DFT results

SrLa2O4 (Pnma), at 300 K
functional: r²SCAN
median speed (heat carriers along the worst direction): 1.7 km/s
median lifetime (heat carriers along the worst direction): 7.0 ps

Sr5Sn2P6 (Pbam), T = 300 K
functional: r2SCAN+rVV10
median speed (heat carriers along the best direction): 1.6 km/s
median lifetime (heat carriers along the best direction): 9.0 ps

BaZnOTe (P6_3mc), T = 300 K
functional: r2SCAN+rVV10
median speed (heat carriers along the best direction): 1.4 km/s
median lifetime (heat carriers along the best direction): 16 ps

GeSiS3 (P2_1/c), T = 600 K
functional: r2SCAN+rVV10
median speed (heat carriers along the worst direction): 1.6 km/s
median lifetime (heat carriers along the worst direction): 13 ps